DFT (r2SCAN) run on Co₂N₃ScSr₂ in C2/m finished: cell volume V (Z = 4) = 497.3 Å³
hybrid DFT (HSE06) run on LuN in Fm3̄m finished: unit-cell volume = 108.6 Å³, number of atoms in the cell = 8
DFT (PBEsol) run on Ag in Fm-3m finished: unit cell volume (4 atoms) = 66.66 Å³
HISS run on Ti4ZnCd in Pmmn finished: volume of the conventional unit cell = 205.4 Å³, number of formula units Z = 2
rev-vdW-DF2 run on Mo₃S₄Se₂Te₂W in P3m1 finished: volume of the unit cell = 485.4 Å³, number of formula units Z = 2
DFT (r2SCAN) run on Be₄HgPo₄Te in I4̄ finished: conventional cell volume = 538.0 Å³, number of formula units Z = 2
rigid-ion Morse (force field) run on ordered Si₀.₇₅Ge₀.₂₅O₂ in Pmmm finished: unit-cell volume (12 atoms) = 103.4 Å³
DFT (r2SCAN) run on L12 CrNi₃ finished: volume of the conventional unit cell = 43.90 Å³, number of atoms in the cell = 4
DFT (PBE) run on ordered Sn₀.₅Ge₂Si₀.₅N₄ in C2/m finished: unit cell volume (28 atoms) = 294.2 Å³, volume per atom = 10.51 Å³
r²SCAN+rVV10 run on PdSi3As4 in I-42m finished: unit-cell volume = 337.4 Å³, number of atoms in the cell = 16, volume per atom = 21.09 Å³
HISS run on α-Ta2C in P-3m1 finished: conventional cell volume = 40.85 Å³, number of formula units Z = 1
DFT (r2SCAN) run on As₄Cu₃ReV₄ in I4mm finished: conventional cell volume = 345.9 Å³, number of atoms in the cell = 24
rVV10 run on GdScS3 in Pnma finished: unit cell volume (Z = 4) = 437.2 Å³
DFT (r2SCAN) run on B₂NaO₄Rb in R32 finished: unit-cell volume (hexagonal axes) = 1013 Å³, number of formula units Z = 9
AM05 run on Cu2GaAlO4 in P-3m1 finished: unit cell volume = 83.58 Å³, number of formula units Z = 1
DFT (PBEsol) run on orthorhombic Ba₂Cu₃LaO₇ finished: unit-cell volume (Z = 1) = 176.0 Å³, volume per atom = 13.54 Å³
revPBE0 run on Ge₃SnTe₄ in Pm3̄m finished: unit-cell volume = 225.5 Å³, number of formula units Z = 1
r²SCAN+D3(BJ)-ATM run on AlH₆K₂Li in Fm3̄m finished: conventional cell volume (Z = 4) = 459.5 Å³
revPBE run on cubic perovskite NbO₃Sr in Pm3̄m finished: conventional cell volume (5 atoms) = 68.41 Å³
PET-OMat-S (machine-learned potential) run on CrO₆W in Imma (remark: doubtful: it relaxed to a cell whose proportions differ from the given one's by over 8%) finished: volume of the conventional unit cell = 510.6 Å³, number of atoms in the cell = 32
DFT (r2SCAN) run on As₄MgNi₆ in P6̄m2 finished: conventional cell volume = 146.5 Å³, number of atoms in the cell = 11
DFT (PBEsol) run on Cr₂Mn₂Ta₇V in I4mm finished: volume of the unit cell (24 atoms) = 360.2 Å³
DFT (PBEsol) run on GeP₃ in R3̄m finished: unit cell volume (hexagonal axes, Z = 6) = 408.8 Å³
PBE+D3 run on ordered Al₀.₂₅In₀.₇₅N in P4̄3m finished: cell volume V = 113.8 Å³, number of atoms in the cell = 8